Calculated properties

At the r2SCAN+U level, O4PuYb (R-3m, #166) shows an absolute value of the spin moment μ$_S$ at the Yb site (SOC included) of 0.84 Bohr magnetons, an absolute value of the spin moment μ$_S$ at the Pu site (SOC included) of 2.75 Bohr magnetons, an absolute value of the spin moment μ$_S$ at the O site (SOC included) of 0.09 Bohr magnetons and a net spin moment with SOC of 1.98 μB per formula unit.
At the DFT (r2SCAN) level, Sr5Ga2Al3Sn (P-6m2) shows an ε′(633 nm) of 2.6 and a dielectric loss factor ε″ at 633 nm wavelength of 21.
According to DFT (r2SCAN), Ag$_2$ZnIn$_2$S$_5$ (Cm, monoclinic) has an a-axis lattice thermal conductivity at 300 K (r2SCAN, phonon BTE) of 1.26 W/(m K), a κ$_L$ along b at 300 K (r2SCAN, phonon BTE) of 1.94 W/(m K), a r2SCAN BTE lattice thermal conductivity along c at 300 K of 1.04 W/(m K), a phonon mean-free-path at a normalised accumulated thermal conductivity of 0.5 at 300 K (Peierls–Boltzmann equation, r²SCAN) of 21.1 nm, a lattice contribution to the thermal conductivity at 300 K (directional average, single isotope per element, r2SCAN + BTE) of 1.43 W/(m K) and a four-phonon scattering fraction for heat-carrying modes at 300 K from the Boltzmann transport equation with r2SCAN of 29.0 %.
At the hybrid DFT (HSE06) level, interstitial Cl in amorphous MgAl2O4 (remark: this method missed its lab check; a learned potential made the glass; often inside a band) shows a 1σ site-to-site variation in the vertical trap level above E$_V$, charge state change +1 to 0 of 0.25 eV.
According to r2SCAN+U shifted to the HSE06 gap, Mg$_{14}$ZnCrO$_{16}$ (Pmmm, orthorhombic) has a computed optical absorption onset relative to E$_g$ of 0.71 eV, a direct absorption onset at α = 10 μm⁻¹ of 2.94 eV, a direct-transition absorption coefficient α(589 nm) of 0.00 per μm and an ideal solar cell efficiency η (thickness L = 0.5 μm, direct absorption) of 3.1 %.
According to hybrid DFT (HSE06), gallium-site silicon next to a gallium vacancy in InGaZnO$_4$ (P2/m, monoclinic) (modeled as an ordered alloy) (remark: the host may rearrange around Si_Ga–v_Ga(+1); Si_Ga–v_Ga can rearrange into a lower defect; the host may rearrange around v_Ga(0); v_Ga can rearrange into a lower defect) has a binding energy E$_b$ ((Si$_{Ga}$-V$_{Ga}$)$^{•}$ formed from Si$_{Ga}^{•}$ + V$_{Ga}^{×}$, isolated defects minus complex) of 0.74 eV.
According to r2SCAN + SOC, electrons in RbCd(CO$_3$)F (P-6m2, hexagonal) has a Seebeck coefficient S at T = 600 K and doping concentration 1e+18 cm⁻³ of -476 uV/K, a Seebeck coefficient S at T = 600 K and doping concentration 1e+19 cm⁻³ of -281 uV/K and a Seebeck coefficient S at T = 600 K and doping concentration 1e+20 cm⁻³ of -111 uV/K.
According to LAK, rock-salt CaTe has a polycrystalline shear modulus G of 25.9 GPa, an E (polycrystalline average) of 63.7 GPa, a ν$_{iso}$ of 0.230, a C$_{11}$ of 85.7 GPa, a C$_{12}$ of 16.1 GPa and a C$_{13}$ of 16.1 GPa.